DFT results

Within DFT-r2SCAN, Mg₁₀Ir₁₉B₁₆ (I4̄3m) is found to have a states at the Fermi level of 0.26 per eV per atom.
Within DFT-r2SCAN, Na₂LiAs₂ (C2/m) is found to have a states at the Fermi level of 0.33 per eV per atom.
PtGaSb (F4̄3m) was studied in DFT-r2SCAN, where its states at the Fermi level equals 0.31 per eV per atom.
Within DFT-r2SCAN, MnCoPdGa (F4̄3m) is found to have a states at the Fermi level of 0.26 per eV per atom.